First-principles data

Q: What does DFT (r2SCAN) give for the zirconium copper germanide Zr₂CuGe₄ (Cmcm, No. 63)?
A: The plasma energy is 3.50 eV, the root-mean-square Fermi velocity is 5.54 ×10⁵ m/s, the interconnect figure of merit ρλ is 23.6 ×10⁻¹⁶ Ω m², the plasma frequency along the direction where it is lowest is 2.25 eV, the ħω_p (max) is 4.09 eV and the ρλ along the most favorable axis is 17.8 ×10⁻¹⁶ Ω m².

Q: What does DFT (r2SCAN) give for LaCu₄Zn intermetallic (F4̄3m, No. 216)?
A: The plasma energy is 4.26 eV, the root-mean-square Fermi velocity is 4.56 ×10⁵ m/s and the interconnect figure of merit ρλ is 13.0 ×10⁻¹⁶ Ω m².